Within PBEsol+DMFT at 600 K with a fixed double counting, Co6Ir2B (space group P42/m) (double counting: fixed, bands: pbesol, kelvin: 600) is found to have a magnetic-ion share of the DMFT DOS at the gap edge where that share is smaller (0 if gapless or if a wide band sets the gap) of 0.00 % and an average long-lived magnetic moment of the Co atoms from DMFT of 1.07 μ_B. Within r²SCAN+U, MgV4O9 (space group P4/n) is found to have an energy above hull (E_hull) of 57 meV/atom and a volumetric mass density of 3.84 g/cm^3.